BaSrFe4O8 (Cmc21) / r2SCAN+U / cell volume V 829.9 Å³ / number of formula units Z 4 / volume per atom 14.82 Å³
HgSb2Se4 (C2/m) / r2SCAN+rVV10 / cell volume V 780.4 Å³ / number of formula units Z 4
GeMg2Te4 (I-4) / r2SCAN+rVV10 / cell volume V (14 atoms) 457.9 Å³
CoCuInSb (Pmn2_1) / PET-OMat-S (machine-learned potential) / cell volume V 144.8 Å³ / number of atoms in the cell 8
CuO5PdSr2 (Cmc2_1) / r2SCAN+U / cell volume V (36 atoms) 470.5 Å³ / volume per atom 13.07 Å³
B2Fe (Pnma) / PBEsol / cell volume V (Z = 4) 84.32 Å³
Ag3SmTe3 (R-3) / r2SCAN+rVV10 / cell volume V (hexagonal axes, Z = 6) 1154 Å³
CsK2P (Fm-3m) / LDA / cell volume V 489.1 Å³ / number of formula units Z 4
rutile CrO2 / PBEsol / cell volume V (Z = 2) 55.81 Å³
Ir2MgSn2 (P4/nmm) / AM05 / cell volume V (10 atoms) 200.5 Å³
Au2InN (P4/mmm) / PBEsol / cell volume V 89.16 Å³ / number of formula units Z 1
AlNiTa6 (Pm-3) / r2SCAN / cell volume V (Z = 1) 134.3 Å³
CoCuFe3Pd (P3m1) / PET-OMat-S (machine-learned potential) / cell volume V 74.19 Å³ / number of formula units Z 1 / volume per atom 12.37 Å³
Ba2RuPdZn (Imm2) / r2SCAN / cell volume V (Z = 2) 253.4 Å³ / volume per atom 25.34 Å³
Ho3Ni2Si3 (Cmcm) / r2SCAN / cell volume V (Z = 4) 569.6 Å³
rock-salt OU / r2SCAN+rVV10 / cell volume V 114.5 Å³ / number of atoms in the cell 8 / volume per atom 14.31 Å³